Simulation summary

We ran r2SCAN on Rh₄Mg₂La₂B in #139 and found that its principal EFG component Vzz at the La site is -7.67 ×10²¹ V/m², its asymmetry parameter of the electric field gradient at La is 0.00, its magnitude of e²qQ/h at the La site is 38.2 MHz, its position of the highest-frequency peak in the lanthanum NQR spectrum is 8.19 MHz, its principal EFG component Vzz at the Mg site is -0.40 ×10²¹ V/m² and its asymmetry parameter of the electric field gradient at Mg is 0.00.
When Mg2ZnIn in P4/mmm is calculated with r2SCAN, the principal EFG component Vzz at the Mg site is 0.39 ×10²¹ V/m², the asymmetry parameter of the electric field gradient at Mg is 0.00, the magnitude of e²qQ/h at the Mg site is 1.88 MHz, the position of the highest-frequency peak in the magnesium NQR spectrum is 0.564 MHz, the principal EFG component Vzz at the Zn site is 0.12 ×10²¹ V/m² and the asymmetry parameter of the electric field gradient at Zn is 0.00.
When CuPt₄Mg₂Si₃ in #115 is calculated with r2SCAN, the principal EFG component Vzz at the Mg site is 2.36 ×10²¹ V/m², the asymmetry parameter of the electric field gradient at Mg is 0.13, the magnitude of e²qQ/h at the Mg site is 11.4 MHz, the position of the highest-frequency peak in the magnesium NQR spectrum is 3.40 MHz, the principal EFG component Vzz at the Cu site is -2.64 ×10²¹ V/m² and the asymmetry parameter of the electric field gradient at Cu is 0.00.
When U₂Th₂N₇ in #227 is calculated with r2SCAN, the principal EFG component Vzz at the Th site is -35.0 ×10²¹ V/m², the asymmetry parameter of the electric field gradient at Th is 0.00, the magnitude of e²qQ/h at the Th site is 2631 MHz and the position of the highest-frequency peak in the thorium NQR spectrum is 789 MHz.
When PuInAcO₆ in #163 is calculated with r2SCAN+U, the principal EFG component Vzz at the O site is -3.76 ×10²¹ V/m², the asymmetry parameter of the electric field gradient at O is 0.71, the magnitude of e²qQ/h at the O site is 2.33 MHz and the position of the highest-frequency peak in the oxygen NQR spectrum is 0.646 MHz.
When CaMn2(P2O7)2 in P1 is calculated with r2SCAN+U, the principal EFG component Vzz at the Ca site is -3.85 ×10²¹ V/m², the asymmetry parameter of the electric field gradient at Ca is 0.33, the magnitude of e²qQ/h at the Ca site is 3.80 MHz and the position of the highest-frequency peak in the calcium NQR spectrum is 0.805 MHz.
When PtS₄F in #2 is calculated with r2SCAN+rVV10, the principal EFG component Vzz at the F site is 25.4 ×10²¹ V/m² and the asymmetry parameter of the electric field gradient at F is 0.13.
We ran r2SCAN+rVV10 on CuC₁₀N₂H₈Cl₄ in #2 and found that its principal EFG component Vzz at the N site is -5.55 ×10²¹ V/m², its asymmetry parameter of the electric field gradient at N is 0.08, its magnitude of e²qQ/h at the N site is 2.74 MHz, its position of the highest-frequency peak in the nitrogen NQR spectrum is 2.11 MHz, its principal EFG component Vzz at the Cu site is -9.87 ×10²¹ V/m² and its asymmetry parameter of the electric field gradient at Cu is 0.11.
When PdMgLi₂F₆ in #1 is calculated with r2SCAN, the principal EFG component Vzz at the Mg site is -1.73 ×10²¹ V/m², the asymmetry parameter of the electric field gradient at Mg is 0.37, the magnitude of e²qQ/h at the Mg site is 8.31 MHz and the position of the highest-frequency peak in the magnesium NQR spectrum is 2.43 MHz.
We ran r2SCAN+rVV10 on Co(NH₃)₃(CN)₃ in #148 and found that its principal EFG component Vzz at the C site is -5.54 ×10²¹ V/m² and its asymmetry parameter of the electric field gradient at C is 0.05.
We ran r2SCAN on CdHF3 in P21/c and found that its principal EFG component Vzz at the Cd site is -6.50 ×10²¹ V/m², its asymmetry parameter of the electric field gradient at Cd is 0.66, its principal EFG component Vzz at the H site is 1.60 ×10²¹ V/m², its asymmetry parameter of the electric field gradient at H is 0.02, its magnitude of e²qQ/h at the H site is 0.110 MHz and its position of the highest-frequency peak in the hydrogen NQR spectrum is 0.083 MHz.
When AlGa₄Pd₃Sr₂ in #115 is calculated with r2SCAN, the principal EFG component Vzz at the Sr site is 2.59 ×10²¹ V/m², the asymmetry parameter of the electric field gradient at Sr is 0.25, the magnitude of e²qQ/h at the Sr site is 19.1 MHz, the position of the highest-frequency peak in the strontium NQR spectrum is 3.16 MHz, the principal EFG component Vzz at the Al site is -0.97 ×10²¹ V/m² and the asymmetry parameter of the electric field gradient at Al is 0.00.
We ran r2SCAN on Ba3Mg2In7 in R-3m and found that its principal EFG component Vzz at the Mg site is -0.73 ×10²¹ V/m², its asymmetry parameter of the electric field gradient at Mg is 0.00, its magnitude of e²qQ/h at the Mg site is 3.53 MHz and its position of the highest-frequency peak in the magnesium NQR spectrum is 1.06 MHz.
When RbCs₃OCl₂ in #71 is calculated with r2SCAN+rVV10, the principal EFG component Vzz at the Rb site is -20.1 ×10²¹ V/m², the asymmetry parameter of the electric field gradient at Rb is 0.20, the magnitude of e²qQ/h at the Rb site is 64.8 MHz, the position of the highest-frequency peak in the rubidium NQR spectrum is 32.6 MHz, the principal EFG component Vzz at the O site is -1.80 ×10²¹ V/m² and the asymmetry parameter of the electric field gradient at O is 0.15.
When GaBiSr₂S₅ in #36 is calculated with r2SCAN+rVV10, the principal EFG component Vzz at the Bi site is -19.6 ×10²¹ V/m², the asymmetry parameter of the electric field gradient at Bi is 0.19, the magnitude of e²qQ/h at the Bi site is 200 MHz, the position of the highest-frequency peak in the bismuth NQR spectrum is 33.2 MHz, the principal EFG component Vzz at the Ga site is -4.27 ×10²¹ V/m² and the asymmetry parameter of the electric field gradient at Ga is 0.29.
When Chevrel-phase Mo₆YSe₈ is calculated with r2SCAN, the principal EFG component Vzz at the Y site is -8.55 ×10²¹ V/m², the asymmetry parameter of the electric field gradient at Y is 0.00, the principal EFG component Vzz at the Mo site is -3.19 ×10²¹ V/m², the asymmetry parameter of the electric field gradient at Mo is 0.98, the magnitude of e²qQ/h at the Mo site is 1.70 MHz and the position of the highest-frequency peak in the molybdenum NQR spectrum is 0.450 MHz.
We ran r2SCAN on ordered Rb₀.₅Na₀.₅AsO₃ in #15 and found that its principal EFG component Vzz at the Rb site is 0.20 ×10²¹ V/m², its asymmetry parameter of the electric field gradient at Rb is 0.52, its magnitude of e²qQ/h at the Rb site is 0.655 MHz, its position of the highest-frequency peak in the rubidium NQR spectrum is 0.342 MHz, its principal EFG component Vzz at the Na site is -2.47 ×10²¹ V/m² and its asymmetry parameter of the electric field gradient at Na is 0.22.
We ran r2SCAN+rVV10 on PHSF₂ in #14 and found that its principal EFG component Vzz at the P site is -11.0 ×10²¹ V/m², its asymmetry parameter of the electric field gradient at P is 0.62, its principal EFG component Vzz at the H site is 1.69 ×10²¹ V/m², its asymmetry parameter of the electric field gradient at H is 0.01, its magnitude of e²qQ/h at the H site is 0.117 MHz and its position of the highest-frequency peak in the hydrogen NQR spectrum is 0.088 MHz.
When AlCr₃V in #8 is calculated with r2SCAN, the principal EFG component Vzz at the V site is 2.69 ×10²¹ V/m², the asymmetry parameter of the electric field gradient at V is 0.31, the magnitude of e²qQ/h at the V site is 3.38 MHz, the position of the highest-frequency peak in the vanadium NQR spectrum is 0.717 MHz, the principal EFG component Vzz at the Al site is 0.97 ×10²¹ V/m² and the asymmetry parameter of the electric field gradient at Al is 0.51.
We ran r2SCAN on CsAlMo2O8 in P-3m1 and found that its principal EFG component Vzz at the Cs site is -1.96 ×10²¹ V/m², its asymmetry parameter of the electric field gradient at Cs is 0.00, its magnitude of e²qQ/h at the Cs site is 0.163 MHz, its position of the highest-frequency peak in the cesium NQR spectrum is 0.035 MHz, its principal EFG component Vzz at the Al site is -0.02 ×10²¹ V/m² and its asymmetry parameter of the electric field gradient at Al is 0.00.
We ran r2SCAN on Ru₅Nb₂SiB₂ in #127 and found that its principal EFG component Vzz at the B site is -0.08 ×10²¹ V/m², its asymmetry parameter of the electric field gradient at B is 0.82, its magnitude of e²qQ/h at the B site is 0.080 MHz and its position of the highest-frequency peak in the boron NQR spectrum is 0.044 MHz.
We ran r2SCAN on PrPS₄ in #142 and found that its principal EFG component Vzz at the P site is -0.30 ×10²¹ V/m² and its asymmetry parameter of the electric field gradient at P is 0.61.
We ran r2SCAN on GaZnMg₂Sr in #107 and found that its principal EFG component Vzz at the Ga site is 0.93 ×10²¹ V/m², its asymmetry parameter of the electric field gradient at Ga is 0.00, its magnitude of e²qQ/h at the Ga site is 3.84 MHz and its position of the highest-frequency peak in the gallium NQR spectrum is 1.92 MHz.
We ran r2SCAN on RhBi₂CaO₆ in #14 and found that its principal EFG component Vzz at the Ca site is -3.67 ×10²¹ V/m², its asymmetry parameter of the electric field gradient at Ca is 0.49, its magnitude of e²qQ/h at the Ca site is 3.62 MHz, its position of the highest-frequency peak in the calcium NQR spectrum is 0.756 MHz, its principal EFG component Vzz at the Bi site is -20.7 ×10²¹ V/m² and its asymmetry parameter of the electric field gradient at Bi is 0.92.